* ZrV2SSe5 (P3m1): PBE+D3(BJ) volume of the unit cell 181.7 Å³, number of atoms in the cell 9
* monoclinic Bi4Se3SI4 (Pm): AM05 (remark: doubtful: it relaxed to a cell whose proportions differ from the given one's by over 8%) volume of the unit cell 426.8 Å³, number of formula units Z 1
* trigonal barium strontium indium oxide (BaSrIn4O8) (P-31m): PBEsol volume of the unit cell 243.6 Å³, number of atoms in the cell 14
* triclinic calcium titanium telluride (CaTi2Te5) (P-1): r2SCAN volume of the unit cell 501.4 Å³, number of atoms in the cell 16
* MgCu2SiS4 (I-42m): PBEsol volume of the unit cell (Z = 2) 292.0 Å³
* cubic intermetallic Sr2HgSn (Fm-3m): r²SCAN+rVV10 volume of the unit cell 512.0 Å³, number of atoms in the cell 16
* hcp aluminum (P6_3/mmc): LDA volume of the unit cell (2 atoms) 32.11 Å³, volume per atom 16.05 Å³
* monoclinic strontium silver antimonide (SrAgSb) (P2_1/m): r²SCAN+rVV10 volume of the unit cell 483.7 Å³, number of atoms in the cell 18
* tetragonal yttrium hafnium arsenide (YHfAs) (P4/nmm): r2SCAN volume of the unit cell 131.9 Å³, number of atoms in the cell 6
* Al3BN2As2 (Pmm2): SevenNet-0 (machine-learned potential) (remark: doubtful: it relaxed to a cell whose proportions differ from the given one's by over 8%) volume of the unit cell (8 atoms) 109.4 Å³, volume per atom 13.68 Å³
* cubic rhodium gallium carbide (Rh3GaC) (Pm-3m): PBEsol volume of the unit cell (Z = 1) 63.70 Å³
* tetragonal intermetallic Hf2CrRh (P4/mmm): r2SCAN volume of the unit cell 67.70 Å³, number of atoms in the cell 4
* monoclinic lanthanum magnesium iron oxide (La2MgFeO6) (P2_1/c): PBE volume of the unit cell 236.6 Å³, number of atoms in the cell 20
* PaHSe (P-6m2): r2SCAN volume of the unit cell (Z = 1) 53.19 Å³
* tetragonal strontium zirconium tin oxide (Sr2ZrSnO6) (P4/mbm): PET-OMat-S (machine-learned potential) volume of the unit cell (Z = 2) 279.7 Å³, volume per atom 13.98 Å³
* rhombohedral aluminum carbide (Al3C) (R-3m): r2SCAN volume of the unit cell (hexagonal axes) 159.6 Å³, number of formula units Z 3
* Mo2Al (Fm-3m): PET-OMat-S (machine-learned potential) volume of the unit cell (Z = 4) 211.8 Å³
* cubic intermetallic NpIr2 (Fd-3m): r2SCAN volume of the unit cell 433.7 Å³, number of atoms in the cell 24
* orthorhombic tantalum zirconium carbide (Ta2ZrC3) (Immm): SG4 volume of the unit cell 137.3 Å³, number of atoms in the cell 12
* CuAu-ordered InGaP2 (P-4m2): PET-MAD-S 1.6 (machine-learned potential) volume of the unit cell 91.47 Å³, number of formula units Z 1
* AgAuAl2STe3 (P1): PET-OMAD-S+D3(BJ) (machine-learned potential) volume of the unit cell (8 atoms) 204.0 Å³
* tetragonal intermetallic CeAu2Sn2 (I4/mmm): r2SCAN volume of the unit cell (Z = 2) 244.9 Å³
* BaSr7Sn16 (Pm): PBEsol volume of the unit cell 743.8 Å³, number of formula units Z 1, volume per atom 30.99 Å³
* hexagonal titanium molybdenum selenide (TiMoSe4) (P-6m2): PBE+D3(BJ) volume of the unit cell (Z = 1) 121.8 Å³